{"formula": "Sc4HfAl3", "sg": "P4/mmm", "xc": "r²SCAN", "cell volume V (8 atoms) [Å³]": 162.1, "volume per atom [Å³]": 20.26}
{"formula": "CaCd2PSb", "sg": "P3m1, trigonal", "xc": "GGA-PBEsol", "cell volume V [Å³]": 123.7, "number of formula units Z": 1}
{"formula": "LiAgSnSb2", "sg": "P-4m2, tetragonal", "xc": "GGA-PBE", "cell volume V [Å³]": 142.5, "number of atoms in the cell": 5}
{"formula": "C2H6CsNO4S2", "sg": "P21/c, monoclinic", "xc": "r²SCAN+rVV10", "cell volume V [Å³]": 805.1, "number of formula units Z": 4}
{"formula": "K2NiBr4", "sg": "I4/mmm, tetragonal", "xc": "DFT-LDA", "remark": "doubtful", "cell volume V (14 atoms) [Å³]": 372.3}
{"formula": "HfV3", "sg": "P4/nmm", "xc": "r²SCAN", "cell volume V (Z = 2) [Å³]": 123.7}
{"formula": "FeHfCl6", "sg": "P-31c, trigonal", "xc": "r²SCAN+rVV10", "cell volume V [Å³]": 389.9, "number of atoms in the cell": 16}
{"formula": "Mo5Ge3", "sg": "P63/mcm", "xc": "HSE06+D3", "cell volume V (16 atoms) [Å³]": 231.8, "volume per atom [Å³]": 14.49}
{"formula": "Sc4GaN5", "sg": "I4/m, tetragonal", "xc": "HISS+SOC", "cell volume V [Å³]": 217.4, "number of formula units Z": 2}
{"formula": "ErMn2Si2", "sg": "I4/mmm", "xc": "r²SCAN", "cell volume V (Z = 2) [Å³]": 154.9, "volume per atom [Å³]": 15.49}
{"formula": "KAgGa2O4", "sg": "Pc, monoclinic", "xc": "HSE", "cell volume V (16 atoms) [Å³]": 234.4}
{"formula": "ErAu2", "sg": "I4/mmm, tetragonal", "xc": "SCAN", "cell volume V (6 atoms) [Å³]": 118.4}
{"formula": "calcium difluoride", "sg": "Fm-3m, cubic", "xc": "GGA-PBEsol", "cell volume V (12 atoms) [Å³]": 159.8}
{"formula": "hcp strontium", "xc": "r²SCAN-L", "cell volume V (2 atoms) [Å³]": 110.9}
{"formula": "wurtzite mercury(II) selenide", "sg": "P63mc, hexagonal", "xc": "HSE03", "cell volume V [Å³]": 119.0, "number of formula units Z": 2}
{"formula": "TiAu2", "sg": "I4/mmm, tetragonal", "xc": "PET-OMATPES (a learned potential that was trained on r²SCAN), at its own relaxed structure and not DFT's", "cell volume V [Å³]": 101.3, "number of atoms in the cell": 6, "volume per atom [Å³]": 16.89}